At the HSE06 level, Te on As's site next to Te on As's site in zinc-blende GaAs (F-43m) shows a total magnetisation (charge state +2) of 0 Bohr magnetons. According to HSE06, a germanium–boron defect pair (GeSi–BC) in 4H-SiC (remark: another spin is within 0.1 eV) has a total magnetisation (charge state +1) of 2 Bohr magnetons. At the HSE06 level, a zirconium–carbon defect pair (ZrGa–CO) in β-Ga2O3 (remark: C_O–Zr_Ga(+5) has rearranged away from the named sites; C_O–Zr_Ga(+5) may not be converged) shows a total magnetisation (charge state +5) of 0 Bohr magnetons. At the HSE06 level, Ca on Y's site next to a vacancy of Y in cubic Y2O3 (Ia-3) (remark: the host may rearrange around Ca_Y–v_Y(-1)) shows a total magnetisation (charge state -1) of 1 Bohr magnetons. At the HSE06 level, interstitial hydrogen (H(i)) in cuprite (Cu2O) shows a total magnetisation (charge state +1) of 0 Bohr magnetons and a total magnetisation (charge state 0) of 1 Bohr magnetons. At the HSE06 level, a magnesium–magnesium defect pair (MgTi–MgTi) in anatase (TiO2) (remark: the host may rearrange around Mg_Ti–Mg_Ti(0); another spin is within 0.1 eV) shows a total magnetisation (charge state 0) of 2 Bohr magnetons. According to HSE06, a boron–gold defect pair (BSi–AuSi) in diamond cubic Si (Fd-3m) (remark: another spin is within 0.1 eV) has a total magnetisation (charge state 0) of 2 Bohr magnetons, a total magnetisation (charge state -1) of 3 Bohr magnetons and a total magnetisation (charge state -2) of 2 Bohr magnetons. According to HSE06, lanthanum substituting for hafnium (LaHf) in monoclinic HfO2 has a total magnetisation (charge state 0) of 1 Bohr magnetons and a total magnetisation (charge state -1) of 0 Bohr magnetons. At the HSE06 level, a vacancy of Ga next to a vacancy of N in wurtzite GaN (P63mc) (remark: a lower state of v_Ga–v_N(+2) may be missing) shows a total magnetisation (charge state +2) of 2 Bohr magnetons. According to HSE06, a fluorine–hafnium defect pair (F(i)–Hf(Zr)) in baddeleyite (ZrO2) (remark: Hf_Zr–F_i can rearrange into a lower defect) has a total magnetisation (charge state 0) of 1 Bohr magnetons and a total magnetisation (charge state -1) of 0 Bohr magnetons. According to HSE06, a lanthanum–fluorine defect pair (LaAl–FO) in α-Al2O3 has a total magnetisation (charge state +2) of 1 Bohr magnetons, a total magnetisation (charge state +1) of 0 Bohr magnetons and a total magnetisation (charge state -1) of 0 Bohr magnetons. According to HSE06, Ga on Sb's site in zinc-blende GaSb (F-43m) (remark: Ga_Sb(-1) may not be converged) has a total magnetisation (charge state -1) of 1 Bohr magnetons. At the HSE06 level, a lithium–aluminum defect pair (Li(i)–Al(Si)) in low quartz (SiO2) (remark: some electrons of Al_Si–Li_i(-2) may be the host's own) shows a total magnetisation (charge state -2) of 0 Bohr magnetons. According to HSE06, La on Zr's site next to Si on Hf's site in HfZrO4 (Pc) (an ordered alloy) has a total magnetisation (charge state 0) of 1 Bohr magnetons and a total magnetisation (charge state -1) of 0 Bohr magnetons. According to HSE06, a magnesium–aluminum defect pair (MgIn–AlIn) in bixbyite In2O3 (remark: the host may rearrange around Al_In–Mg_In(+2)) has a total magnetisation (charge state +2) of 3 Bohr magnetons. According to HSE06, an oxygen–carbon defect pair (O(i)–C(Si)) in β-Si3N4 (remark: C_Si–O_i can rearrange into a lower defect) has a total magnetisation (charge state -2) of 0 Bohr magnetons. At the HSE06 level, a vacancy–fluorine defect pair (VO–FO) in wurtzite BeO (P63mc) shows a total magnetisation (charge state +3) of 0 Bohr magnetons, a total magnetisation (charge state +1) of 0 Bohr magnetons, a total magnetisation (charge state 0) of 1 Bohr magnetons and a total magnetisation (charge state -1) of 0 Bohr magnetons.